Formula  Symmetry  Theory  Result
WCu₂Ag  P4/mmm, No. 123  PET-MAD-S 1.6 (machine-learned potential)  unit cell volume 55.65 Å³; number of formula units Z 1
InTa₂S₄  Pmm2, No. 25  r2SCAN meta-GGA  unit cell volume (Z = 1) 154.4 Å³
ZrAg₅  C2/m, No. 12  r2SCAN meta-GGA  unit cell volume 216.5 Å³; number of formula units Z 2
zinc-blende cadmium sulfide  F-43m, No. 216  PET-MAD-S 1.6+D3(BJ) (machine-learned potential)  unit cell volume (Z = 4) 199.9 Å³
CrMnTe₂  P-3m1, No. 164  DFT (PBEsol)  unit cell volume 83.29 Å³; number of atoms in the cell 4
NbFeNi₂  P4/mmm, No. 123  r2SCAN meta-GGA  unit cell volume 49.28 Å³; number of atoms in the cell 4
B20 cobalt monosilicide  P2₁3, No. 198  revPBE  unit cell volume 87.66 Å³; number of atoms in the cell 8
NbCoNi2Si5  Imm2  SOGGA11  unit cell volume (Z = 2) 257.8 Å³; volume per atom 14.32 Å³